Computed values

crystal; method; result
SrPd5(0001) [P6/mmm]/Sr2ZnN2(001) [I4/mmm] stack, lattice match 2; r2SCAN+rVV10; "minimum interfacial distance 2.08 Å; dipole-induced potential shift at the interface 3.66 eV"
P6/mmm La10Si8O3(10-10) on P4mm BaTiO3(210); r2SCAN+rVV10; "minimum interfacial distance 1.72 Å; dipole-induced potential shift at the interface -0.171 eV"
Co(0001) [P6_3/mmc]/Cs2SnCl6(111) [Fm-3m] stack; r2SCAN+rVV10; "minimum interfacial distance 2.38 Å; dipole-induced potential shift at the interface 1.16 eV"
Nb2GaC(10-10) [P6_3/mmc]/BaGeF6(11-20) [R-3m] stack; r2SCAN+rVV10; "minimum interfacial distance 2.28 Å; dipole-induced potential shift at the interface 0.59 eV"
WB2(0001) [P6_3/mmc]/ZnGa2O4(111) [Fd-3m] stack; r2SCAN+rVV10; "minimum interfacial distance 2.14 Å; dipole-induced potential shift at the interface 2.51 eV"
P41212 SiO2(100) on F-43m AlAs(110); r2SCAN+rVV10; minimum interfacial distance 1.73 Å
IrO2(110) [P4_2/mnm]/SrN6(011) [Fddd] stack; r2SCAN+rVV10; "minimum interfacial distance 2.05 Å; dipole-induced potential shift at the interface 0.56 eV"
W(111) [Im-3m]/ZnTiO3(0001) [R-3] stack; r2SCAN+rVV10; "minimum interfacial distance 1.98 Å; dipole-induced potential shift at the interface 0.57 eV"
NbSe3(001) [P2_1/m]/RbNdS2(0001) [R-3m] stack, lattice match 2; r2SCAN+rVV10; "minimum interfacial distance 3.31 Å; dipole-induced potential shift at the interface 3.04 eV"
Pnma Ru2Si(100) on P63mc ZnS(10-10) [4H polytype]; r2SCAN+rVV10; "minimum interfacial distance 2.30 Å; dipole-induced potential shift at the interface -0.33 eV"
VB2(10-11) [P6/mmm]/KN3(112) [I4/mcm] stack; r2SCAN+rVV10; "minimum interfacial distance 2.25 Å; dipole-induced potential shift at the interface 2.13 eV"
SiO2(10-10) [P3_221]/SrCaSi(001) [Pnma] stack; r2SCAN+rVV10; minimum interfacial distance 2.28 Å
4H SiC(11-20) on P3221 SiO2(10-10); r2SCAN+rVV10; minimum interfacial distance 1.65 Å
AlP(100) [F-43m]/ZnGeP2(100) [I-42d] stack, lattice match 3; r2SCAN+rVV10; minimum distance across the interface 2.30 Å
Pnma Co2Si(001) on R-3 ZnPtF6(01-12); r2SCAN+rVV10; "minimum interfacial distance 1.90 Å; dipole-induced potential shift at the interface -2.42 eV"
PtTe2(0001) [P-3m1]/NbP(001) [I4_1md] stack; r2SCAN+rVV10; minimum interfacial distance 2.92 Å
Ir2P(110) [Fm-3m]/La2Hf2O7(110) [Fd-3m] stack; r2SCAN+rVV10; "minimum interfacial distance 2.08 Å; dipole-induced potential shift at the interface 1.86 eV"
Pnma NiGe(001) on P4/nmm BiOF(001); r2SCAN+rVV10; "minimum interfacial distance 2.04 Å; dipole-induced potential shift at the interface 0.561 eV"
RhSi(111) [P2_13]/TiO2(110) [P4_2/mnm] stack; r2SCAN+rVV10; "minimum interfacial distance 1.71 Å; dipole-induced potential shift at the interface -0.130 eV"
NbAs(001) [I4_1md]/Zr3GeO8(001) [I-42m] stack; r2SCAN+rVV10; minimum interfacial distance 2.20 Å
BaO(100) [Fm-3m]/Ge(100) [Fd-3m] stack; r2SCAN+rVV10; "minimum interfacial distance 1.98 Å; dipole-induced potential shift at the interface -3.67 eV"
NbSe2(0001) [P6_3/mmc]/Si(111) [Fd-3m] stack; r2SCAN+rVV10; minimum interfacial distance 2.34 Å
NbAs(001) [I4_1md]/ZrB12(100) [Fm-3m] stack; r2SCAN+rVV10; minimum interfacial distance 2.11 Å
Fm-3m ZrC(100) on Pnma Ca3AsN(100); r2SCAN+rVV10; "minimum interfacial distance 2.62 Å; dipole-induced potential shift at the interface 1.72 eV"
MgAg(110) [Pm-3m]/Si3N4(10-10) [P6_3/m] stack; r2SCAN+rVV10; "minimum interfacial distance 1.99 Å; dipole-induced potential shift at the interface -1.48 eV"
Mo3Si(100) [Pm-3n]/Ba2ZrS4(001) [I4/mmm] stack; r2SCAN+rVV10; "minimum interfacial distance 2.56 Å; dipole-induced potential shift at the interface 1.76 eV"
Cu(100) [Fm-3m]/RuAs2(101) [Pnnm] stack; r2SCAN+rVV10; "minimum interfacial distance 2.32 Å; dipole-induced potential shift at the interface -0.102 eV"
SrAg5(0001) [P6/mmm]/GeO2(10-10) [P3_121] stack; r2SCAN+rVV10; "minimum interfacial distance 2.30 Å; dipole-induced potential shift at the interface -2.09 eV"
ZrSiSe(001) [P4/nmm]/SrO(100) [Fm-3m] stack; r2SCAN+rVV10; "minimum interfacial distance 3.25 Å; dipole-induced potential shift at the interface 0.966 eV"
MoSi2(110) [I4/mmm]/Bi2O2Te(101) [I4/mmm] stack, lattice match 2; r2SCAN+rVV10; "minimum interfacial distance 2.69 Å; dipole-induced potential shift at the interface 0.726 eV"
P21/m TaSe3(001) on Ia-3 Lu2O3(100); r2SCAN+rVV10; "minimum interfacial distance 1.84 Å; dipole-induced potential shift at the interface 1.23 eV"
P4/nmm ZrSiS(001) on C2/c Rb2PaF7(20-1); r2SCAN+rVV10; "minimum interfacial distance 2.25 Å; dipole-induced potential shift at the interface 0.36 eV"